When hexagonal GdMgAg (space group P-62m) is calculated with PBE, the net magnetic moment is 0.00 μB per formula unit.

We ran MS-PBEl on tetragonal YRhCoP<sub>2</sub> (space group I-4m2) (remark: not the ground state) and found that its net magnetic moment is 1.32 μB per formula unit.

When monoclinic MnAl (space group C2/m) is calculated with r2SCAN, the net magnetic moment is 0.00 μB per formula unit.

When monoclinic Mn<sub>2</sub>Fe<sub>3</sub> (space group C2/c) is calculated with r2SCAN, the net magnetic moment is 15.87 μB per formula unit.

When orthorhombic LiCrSiO<sub>4</sub> (space group Cmcm) is calculated with r2SCAN+U, the net magnetic moment is 0.00 μB per formula unit.

We ran r2SCAN on cubic ScTaMn<sub>3</sub>Co (space group P2<sub>1</sub>3) and found that its net magnetic moment is 8.04 μB per formula unit.

We ran r2SCAN+rVV10 on ThCr2Si2-type BaCo2As2 (space group I4/mmm) and found that its net magnetic moment is 0.00 μB per formula unit.

When orthorhombic Fe<sub>4</sub>SbAs (space group Imma) is calculated with PBEsol+SOC (remark: another spin order may be lower), the net magnetic moment is 9.62 μB per formula unit.